DFT results

At the r2SCAN meta-GGA level, monoclinic aluminum tantalate (AlTaO4) (space group No. 13) shows a softest optical mode frequency at q = 0 (negative if unstable) of 122.4 cm^-1, an average ε_∞ of 4.248 and a mean long-wavelength refractive index of 2.061.
At the DFT-LDA level, the neutral V_K defect in tetragonal KBC4N4 (space group No. 88) (40-atom simulation cell) shows a M_tot per cell of 0.982 Bohr magnetons and a highest spin magnetic moment among all atomic sites of 0.072 Bohr magnetons.
According to r2SCAN meta-GGA, monoclinic La-Ru-Rh compound La4RuRh2 (space group No. 12) has a number of electrons in occupied 5d states per La atom of 2.1, a centre of gravity of the occupied La 5d states with respect to the Fermi energy of -2.06 eV, a number of electrons in occupied 4f states per La atom of 0.2, a centre of gravity of the occupied La 4f states with respect to the Fermi energy of -1.85 eV, a number of electrons in occupied 4d states per Ru atom of 7.4 and a centre of gravity of the occupied Ru 4d states with respect to the Fermi energy of -1.99 eV.
At the r2SCAN+rVV10 level, rhombohedral platinum selenide Pt2Se3 (space group No. 166) shows a calculated E_gap of 0.00 eV.
At the r2SCAN meta-GGA level, tetragonal Ba-Sc-In compound BaScIn (space group No. 129) shows a number of electrons in occupied 5p states per Ba atom of 6.0, a centre of gravity of the occupied Ba 5p states with respect to the Fermi energy of -14.06 eV, a number of electrons in occupied 3d states per Sc atom of 1.6, a centre of gravity of the occupied Sc 3d states with respect to the Fermi energy of -0.88 eV, a number of electrons in occupied 5s states per In atom of 1.4 and a centre of gravity of the occupied In 5s states with respect to the Fermi energy of -5.13 eV.
According to r2SCAN meta-GGA, the (11-21) surface of La5CSb3 (space group P63/mcm) has a γ_surf of 0.92 J/m².
At the Boltzmann equation in the hybrid HSE06 level, calcite-type gallium borate shows a κ_C/(κ_P + κ_C) at 300 K (phonon BTE, HSE06) of 2.57 %, a ratio of maximum to minimum directional lattice thermal conductivity at 300 K from the Boltzmann transport equation with HSE06 of 1.02, a lattice thermal conductivity along the least conductive direction at 300 K (BTE, HSE06) of 15.52 W/mK, a HSE06 average phonon linewidth-to-frequency ratio at 300 K of 1.2 % and an orientation-averaged phonon thermal conductivity at 300 K calculated with the HSE06 hybrid functional of 15.64 W/mK.
At the PET-MAD-S 1.6 (machine-learned potential) level, cubic palladium thallium fluoride PdTl2F6 (space group No. 225) (uniaxial [110] strain of -2.25%) shows a strain energy E_s of 0.757 meV/atom and an axial stress under uniaxial loading (tensile positive) of -0.614 GPa.
At the r2SCAN+rVV10 level, AuS2O6F2 (space group P-1) shows a mean Au Bader volume of 19.2 Å^3, a mean S Bader volume of 3.7 Å^3, a mean O Bader volume of 15.6 Å^3 and a mean F Bader volume of 14.6 Å^3.
At the PET-OMAD-S+D3(BJ) (machine-learned potential) level, hexagonal yttrium indium copper oxide YInCu2O4 (space group No. 187) (SL with (m, n) = (2, 2)) shows an isotropic shear modulus μ (Hill approximation) of 27.75 GPa, a Young's modulus (Voigt–Reuss–Hill average) of 77.71 GPa, a Voigt-Reuss-Hill Poisson ratio ν_VRH of 0.400, a polycrystalline longitudinal sound velocity of 5.358 km/s, a shear sound speed (polycrystalline) of 2.185 km/s and a Debye characteristic temperature from elastic data of 304.8 K.
At the r2SCAN meta-GGA level, orthorhombic Ca-Zn-Al compound Ca3ZnAl (space group No. 63) shows an absolute value of eQV_zz/h at the aluminum nucleus of 0.817 MHz and an Al NQR frequency ν_NQR (highest line) of 0.243 MHz.
At the r2SCAN with HSE06 band edges level, interstitial O in KMgP3O9 (space group P-6c2) (in the growth that favours it most) (remark: further charges may be stable) shows a formation energy with the Fermi level at midgap of 1.43 eV.
According to r2SCAN+rVV10, a-SiSe (atomic ratio Si:Se = 11:89) (remark: a learned potential made the glass; its conductivities tend to be high) has a minimum thermal conductivity at 300 K (Cahill-Pohl model) of 0.23 W/mK, a Cahill–Pohl κ_min in the high-temperature limit of 0.24 W/mK, a longitudinal acoustic velocity of 2.02 km/s and a transverse sound velocity of 1.08 km/s.
At the HSE06 hybrid DFT level, tetragonal Pd-Ag-Zn compound PdAgZn (space group No. 107) (remark: doubtful: it relaxed to a cell whose proportions differ from the given one's by over 8%) shows a stiffness matrix element C13 of 103.3 GPa, a stiffness matrix element C33 of 125.5 GPa, a stiffness matrix element C44 of 63.23 GPa, a Voigt-Reuss-Hill Poisson ratio ν_VRH of 0.369, a polycrystalline longitudinal sound velocity of 3.898 km/s and a shear sound speed (polycrystalline) of 1.774 km/s.
At the PBEsol+D3(BJ) level, rhombohedral InAlPAs (space group No. 160) shows a volume of 23.5 Å^3/atom.
According to r2SCAN meta-GGA, orthorhombic barium iron gallium oxide BaFeGaO4 (space group No. 36) has a site magnetic moment (max.) of 3.51 Bohr magnetons, a μ_0M of 0.00 T and an energy of the lowest non-ferromagnetic order relative to the ferromagnetic state of -344 meV per magnetic atom.
According to r2SCAN meta-GGA, rhombohedral Mg-Hf-Pt-Zn compound MgHf2Pt4Zn (space group No. 166) (uniaxial [0001] strain of -1.2%) has a cell parameter a of 4.570 Å, a length of lattice vector c of 21.99 Å, a mass density of 15.37 g/cm3, a mean nearest-neighbour distance of 2.730 Å, a smallest first-neighbour distance of magnesium of 2.718 Å and a distance from Mg to its farthest first-shell neighbor of 2.799 Å.
At the r2SCAN meta-GGA level, LaScGe2 (space group Pnma) shows an imaginary part of the interband dielectric function at 0.5 eV of 47, an imaginary part of the interband dielectric function at 0.75 eV of 26, an imaginary part of the interband dielectric function at 1 eV of 22, an imaginary part of the interband dielectric function at 1.25 eV of 18, an imaginary part of the interband dielectric function at 1.5 eV of 15 and an imaginary part of the interband dielectric function at 2 eV of 14.
According to r2SCAN meta-GGA, KAgHfSeS2 (space group P21/m) has a hole eff. mass (b direction) of 0.32 m_0, a hole eff. mass (2° from [101]) of 1.2 m_0 and a hole eff. mass (7° from [10−1]) of 12 m_0.
According to r2SCAN meta-GGA, orthorhombic zinc chromium nitride Zn3CrN4 (space group No. 31) has an electron effective mass along the c axis of 1.5 m_0, a conduction-band effective mass along a of 1.9 m_0 and an electron effective mass along b of 3.2 m_0.
According to r2SCAN meta-GGA, orthorhombic Sr4NF5 (space group No. 71) has an electron DOS mass m_de of 0.48 m_0, a N_C (300 K) of 8.5e+18 per cm³, an energy distance from the lowest conduction band to the next of 1.07 eV, a hole effective mass m_h* of 5.7 m_0, a valence band DOS mass of 10 m_0 and an effective density of states in the valence band at 300 K of 8.3e+20 per cm³.
According to r2SCAN meta-GGA, Y2MnS4 (space group Fd-3m) has an E above hull of 21 meV/atom, an atomization energy per atom of 5.35 eV per atom and a mass density of 3.52 g/cm3. When Y2MnS4 (orthorhombic, Cmcm) is measured, the density is 3.94 g/cm³.
According to r2SCAN+rVV10, tetragonal Ga2Te5(100) covered by hexagonal Zr(10-10) (remark: this method failed a lab check: work of separation) has an interface separation energy of 2.89 J/m².
According to r2SCAN+rVV10, a-Ti17.2Al6.9Te10.3O65.5 (remark: a learned potential made the glass) has a ρ of 4.314 g/cm3, an E of 86.785 GPa, a mean number of nearest neighbours around a cation of 4.828, an average bond length d_avg of 1.905 Å and a formation energy per atom of -2.593 eV per atom.